Calculations on Bi₂La₂O₄TeSe (Pm) with PBEsol+D3(BJ) (remark: doubtful: it includes the strain energy of another functional's geometry) yield an energy of mixing from LaBiO2Se and LaBiO2Te in the P21/m structure of 9.186 meV/atom.